{"compound": "hexagonal Na2LiAu3 (0001)", "space_group": "P6_3/mmc, hexagonal", "method": "RPBE", "barrier to splitting adsorbed NH3 in RPBE [eV]": 1.26, "barrier to splitting gaseous NH3 in RPBE [eV]": 0.67, "energy of NH3's fragments side by side in RPBE [eV]": -0.10, "transition-state energy for splitting NH3 in RPBE [eV]": 0.67, "adsorption energy of whole NH3 in RPBE [eV]": -0.59}